At the r2SCAN level, Sr$_{2}$Pd$_{4}$PtSb$_{3}$ (strontium palladium platinum antimonide) (P$\bar{4}$m2) shows an orbital-resolved DOS at E$_{F}$ for Sr 4d (eV⁻¹ per Sr atom) of 0.35, an orbital-resolved DOS at E$_{F}$ for Pd 4d (eV⁻¹ per Pd atom) of 0.37, an orbital-resolved DOS at E$_{F}$ for Pt 5d (eV⁻¹ per Pt atom) of 0.63, an orbital-resolved DOS at E$_{F}$ for Sb 5s (eV⁻¹ per Sb atom) of 0.044 and an orbital-resolved DOS at E$_{F}$ for Sb 5p (eV⁻¹ per Sb atom) of 0.61. According to HSE06, Ba$_{2}$SmUO$_{6}$ (barium samarium uranium oxide) (I4/m) (remark: 4f moments left out) has a max. abs. magnetic moment per U atom (within atomic spheres) of 0.88 μ_B. At the r2SCAN level, MgZrRhPt intermetallic (F$\bar{4}$3m) shows a mean Mg Bader volume of 5.3 Å^3, a mean Zr Bader volume of 12.7 Å^3, a mean Rh Bader volume of 22.6 Å^3 and a mean Pt Bader volume of 26.3 Å^3. At the HSE06 level, Cr4Ru (I4/m) shows a near-Fermi-level density of states (DOS, window half-width ≈ 0.2 eV) of 0.725 states/eV per atom. According to r²SCAN+rVV10, amorphous C75H15Si10 at 2.399 g/cm³ (remark: a learned potential made the glass; this method failed its lab check; its conductivities tend to be low) has a thermal conductivity at 100 K from Allen-Feldman theory of 0.405 W/(m·K), a thermal conductivity at 150 K from Allen-Feldman theory of 0.680 W/(m·K), a thermal conductivity at 200 K from Allen-Feldman theory of 0.920 W/(m·K), a thermal conductivity at 250 K from Allen-Feldman theory of 1.12 W/(m·K), a thermal conductivity at 400 K from Allen-Feldman theory of 1.50 W/(m·K) and a thermal conductivity at 500 K from Allen-Feldman theory of 1.64 W/(m·K). According to r2SCAN, CrO$_{8}$P$_{2}$ (C2/c) has a 11 component of the elastic stiffness tensor in Voigt notation of 172 GPa, a 12 component of the elastic stiffness tensor in Voigt notation of 9.2 GPa, a 13 component of the elastic stiffness tensor in Voigt notation of 38.1 GPa, a 22 component of the elastic stiffness tensor in Voigt notation of 98.5 GPa, a 23 component of the elastic stiffness tensor in Voigt notation of -27.1 GPa and a 33 component of the elastic stiffness tensor in Voigt notation of 90.3 GPa. According to r2SCAN, FeNiRh$_{4}$ intermetallic (Pmmm) has a net spin moment of 0.06 Bohr magnetons per atom. At the PET-OMAD-S+D3(BJ) (machine-learned potential) level, Al$_{4}$AsInSb$_{4}$ (I$\bar{4}$) shows a minimum optical phonon frequency ω$_{min}$ at the Γ point (imaginary modes negative) of 61.03 cm⁻¹.